{"formula": "Ba6SrMg5", "sg": "Immm", "xc": "r²SCAN", "volume of the unit cell [Å³]": 1068, "number of atoms in the cell": 24}
{"formula": "Pr2TiAlO6", "sg": "R-3", "xc": "SevenNet-l3i5 (machine-learned potential)", "volume of the unit cell (hexagonal axes, Z = 3) [Å³]": 349.1}